## triclinic C6H20N2O9Pt (space group P-1, no. 2)
r²SCAN+rVV10 results
volume of the unit cell: 620.2 Å³
number of formula units Z: 2
volume per atom: 8.160 Å³

## monoclinic calcium magnesium molybdenum oxide (CaMgMo2O8) (space group C2/m, no. 12)
HSE06 results
volume of the unit cell: 358.8 Å³
number of atoms in the cell: 24

## triclinic MgAs4O8 (space group P-1, no. 2)
r2SCAN results
remark: doubtful: two programs disagree under PBEsol
volume of the unit cell: 188.6 Å³
number of atoms in the cell: 13
volume per atom: 14.51 Å³

## rhombohedral barium magnesium iridium hydride (BaMg2IrH8) (space group R-3m, no. 166)
r²SCAN+rVV10 results
volume of the unit cell (hexagonal axes, Z = 3): 389.2 Å³